## TlCaTiBr6 [C2/c]
r²SCAN+U+rVV10 results
energy above the hull (EAH): 40 meV atom⁻¹
crystallographic density D$_x$: 4.25 g/cm³
SOC-corrected formation energy: -1.566 eV/atom

## Ba$_2$Bi$_2$O$_2$Se$_3$ [C2/m]
r²SCAN+rVV10 results
energy above the hull (EAH): 0.0 meV atom⁻¹
cohesive energy (E$_{coh}$): 4.33 eV/atom
crystallographic density D$_x$: 6.74 g/cm³
SOC-corrected formation energy: -1.667 eV/atom